Rb6Si2O7 (P2_1/c) by G₀W₀@r2SCAN => calculated excess of the least direct gap over the band gap by G0W0, before the exciton 0.00 eV
CuPt-ordered GaAs0.5P0.5 (R3m), conduction electrons by r2SCAN+SOC => Seebeck coefficient at 900 K (doping 1e+18 per cm³) -651 μV/K, Seebeck coefficient at 900 K (doping 1e+19 per cm³) -455 μV/K, Seebeck coefficient at 900 K (doping 1e+20 per cm³) -273 μV/K, Seebeck coefficient at 900 K (doping 1e+21 per cm³) -131 μV/K
alpha-aluminium oxide, Ge substitutional on Al paired with an Y substitutional on Al by HSE06 (remark: Ge_Al–Y_Al(-3) may not be converged; some electrons of Ge_Al–Y_Al(-3) may be the host's own) => net spin moment (charge -3) 0 μB
CrAsSe4 (C2/m) by r2SCAN+rVV10 => net moment 0.38 μB per atom
Hf-Zr compound Hf3Zr4 (P6_3/m) by r²SCAN => interband ε2 (3 eV) 18, interband ε2 (5 eV) 7.4
C-type aluminium metaphosphate (Cc) by r²SCAN => density 2.94 g/cm³, energy above competing phases -89 meV/atom, cohesive energy 5.57 eV/atom [measured: density = 2.9 g/cm³ (monoclinic, single crystal, direct density measurement)]
Cs2TeS2 (Cmc21) by HISS (remark: without LO-TO splitting) => top optical phonon 375 cm⁻¹
ZnRh2O4 (Fd-3m), O vacancy, in the growth that favours it most by r2SCAN with HSE06 band edges => formation energy with Fermi level in mid gap 1.65 eV
Ta-Nb-Sn compound Ta4NbSn (C2/m) by r²SCAN => absorption of a small sphere in water (400 to 700 nm) 11 μm²/μm³, absorption of a small sphere in water (700 to 1350 nm) 4.2 μm²/μm³
Hf-Nb-Mn compound Hf3NbMn8 (P3m1) by r²SCAN => nearest neighbours (Mn–Mn) 2.50 Å, nearest neighbours (Hf–Mn) 2.95 Å, nearest neighbours (Hf–Nb) 2.95 Å
YAlTeO6 (P-31c), conduction electrons by HSE06+SOC => Seebeck coefficient at 300 K (doping 1e+18 per cm³) -418 μV/K, Seebeck coefficient at 300 K (doping 1e+19 per cm³) -226 μV/K, Seebeck coefficient at 300 K (doping 1e+20 per cm³) -78 μV/K, Seebeck coefficient at 300 K (doping 1e+21 per cm³) -56 μV/K
BaAg4Ge (Cmcm) by r²SCAN => electrons per atom (filled shells, Ba 5p) 6.0, band centre from the Fermi level (filled shells, Ba 5p) -14.07 eV, electrons per atom (filled shells, Ag 4d) 9.9, band centre from the Fermi level (filled shells, Ag 4d) -4.93 eV, electrons per atom (filled shells, Ge 4s) 1.7, band centre from the Fermi level (filled shells, Ge 4s) -8.44 eV
W-Mo-Re compound WMo2Re (P4/mmm) by PET-OMAD-S (machine-learned potential) => lowest optical phonon at the zone centre (negative if imaginary) 118.0 cm⁻¹
Pd6InSb2 (palladium indium antimonide) (P-62m) by r²SCAN => states at the Fermi level per eV per atom of its element (Pd 4d) 0.12, states at the Fermi level per eV per atom of its element (In 5s) 0.033, states at the Fermi level per eV per atom of its element (In 5p) 0.14, states at the Fermi level per eV per atom of its element (Sb 5s) 0.062, states at the Fermi level per eV per atom of its element (Sb 5p) 0.24
85Al2O3–15Y2O3 glass (mol%) by r2SCAN+rVV10 (remark: a learned potential made the glass) => density 3.55 g/cm³
holmium pentaphosphide (HoP5) (P2_1/m), at 600 K by r²SCAN => median free path (heat carriers) 39 nm, median speed (heat carriers) 2.9 km/s, median lifetime (heat carriers) 11 ps